We ran MS2 on tungsten (W) (No. 191) and found that its unit cell volume is 47.98 Å³, its number of atoms in the cell is 3 and its volume per atom is 15.99 Å³.
We ran DFT (PBEsol) on Mg<sub>3</sub>ZnS<sub>4</sub> (No. 65) and found that its unit cell volume is 271.7 Å³ and its number of formula units Z is 2.
We ran r2SCAN meta-GGA on TiWSi (No. 62) and found that its unit cell volume (Z = 4) is 181.9 Å³ and its volume per atom is 15.16 Å³.
We ran rVV10 on CdClI (P21/m) and found that its unit cell volume (Z = 2) is 191.6 Å³.
We ran MS1 on IrGa (No. 194) and found that its unit cell volume is 62.54 Å³ and its number of formula units Z is 2.
We ran r2SCAN meta-GGA on Sm<sub>3</sub>SiS<sub>6</sub>Cl (No. 4) and found that its unit cell volume is 495.4 Å³ and its number of atoms in the cell is 22.
When AlB2N2P (Cm) is calculated with revPBE+D3(BJ), the unit cell volume (Z = 2) is 132.4 Å³.
We ran MACE-MPA-0 (machine-learned potential) on Hg3Al2Se6 (R3) and found that its unit cell volume (hexagonal axes, Z = 3) is 955.7 Å³.
We ran HSE06 hybrid DFT on Cu<sub>2</sub>SiTe<sub>3</sub> (No. 44) and found that its unit cell volume (12 atoms) is 315.4 Å³ and its volume per atom is 26.28 Å³.
When Y<sub>4</sub>Ni<sub>2</sub>Ru<sub>2</sub>Ga (No. 8) is calculated with DFT (PBEsol), the unit cell volume (18 atoms) is 349.1 Å³.
We ran DFT-LDA on Cd<sub>4</sub>SnTe<sub>5</sub> (No. 166) and found that its unit cell volume (hexagonal axes) is 818.9 Å³ and its number of atoms in the cell is 30.
We ran DFT-LDA on RhPt<sub>2</sub>Cu (No. 47) and found that its unit cell volume (Z = 1) is 54.34 Å³ and its volume per atom is 13.59 Å³.